Calculated properties

| Compound | Space group | Method | Unit cell volume [Å³] | Number of formula units Z |
|---|---|---|---|---|
| AcVO4 | #14 | DFT (r2SCAN) | 358.3 | 4 |